{"formula": "Y₂HfN", "sg": "Immm", "xc": "r2SCAN+D3(BJ)", "volume of the unit cell [Å³]": 174.3, "number of atoms in the cell": 8, "volume per atom [Å³]": 21.79}
{"formula": "HfTe", "sg": "I4₁md", "xc": "DFT-LDA", "volume of the unit cell (Z = 4) [Å³]": 180.0}